First-principles data

Task: estimate the DFT-PBEsol result for δ-tungsten mononitride (#187).
Answer: unit cell volume (2 atoms) 20.19 Å³ and volume per atom 10.10 Å³

Q: What does GFN1-xTB (tight binding) give for NbW3S3Se4Te (Cm)?
A: The unit cell volume (Z = 2) is 429.2 Å³ and the volume per atom is 17.88 Å³.

Q: What does r²SCAN+rVV10 give for CsGaTe₂ (#15)?
A: The cell volume V is 634.4 Å³ and the number of formula units Z is 4.

Q: What does DFT-PBE give for PbSiC₂ (#186)?
A: The unit cell volume is 114.9 Å³ and the number of atoms in the cell is 8.

Q: What does DFT-r2SCAN give for Th2PaPt4 (P-1)?
A: The unit cell volume is 309.3 Å³ and the number of formula units Z is 2.

Task: estimate the WC result for delafossite AgInO2 (R-3m).
Answer: unit cell volume (hexagonal axes) 179.1 Å³, number of formula units Z 3 and volume per atom 14.92 Å³

Task: estimate the r²SCAN+U+rVV10 result for NaPbMnBr₅ (#15).
Answer: volume of the conventional unit cell 1083 Å³ and number of formula units Z 4

Task: estimate the PBE+D3(BJ) result for AuAlCl₂Br₂ (#8).
Answer: unit cell volume (12 atoms) 311.4 Å³

Task: estimate the LAK result for W3Ru (Pm-3n) (remark: doubtful: the pseudopotential, basis or grid may have caused an error).
Answer: unit cell volume 125.7 Å³ and number of atoms in the cell 8

Q: What does DFT-PBEsol give for Ba₂NbZrO₆ (#123)?
A: The unit cell volume (10 atoms) is 141.6 Å³ and the volume per atom is 14.16 Å³.

Task: estimate the DFT-r2SCAN result for KLiCu₂Se₂ (#164).
Answer: unit cell volume 118.9 Å³, number of atoms in the cell 6 and volume per atom 19.81 Å³

Task: estimate the MACE-MPA-0 (machine-learned potential) result for CoAuAs₂S₂ (#4).
Answer: unit-cell volume 203.6 Å³ and number of atoms in the cell 12